First-principles data

Fe2CoNi [F-43m] was studied in G0W0@PBEsol, where its PBEsol+G0W0 quasiparticle lifetime of electrons 2 eV above the Fermi level equals 2.8 fs, its electron λ_inel (2 eV, G₀W₀ on PBEsol) equals 1.2 nm, its electron λ_inel (5 eV, G₀W₀ on PBEsol) equals 1.1 nm, its inelastic lifetime τ of 2 eV holes from PBEsol-based G0W0 equals 2.3 fs, its inelastic mean free path λ_h for holes at 2 eV from one-shot GW with a PBEsol starting point equals 0.5 nm and its ratio of majority-spin to minority-spin electron inelastic mean free paths at 2 eV (G0W0 on PBEsol) equals 21.9.